First-principles data

CuAs2F8 (space group C2/m, monoclinic) by r²SCAN+U+rVV10 => absolute value of the nuclear quadrupole coupling constant of arsenic 184 MHz, highest nuclear quadrupole resonance frequency of arsenic 94.0 MHz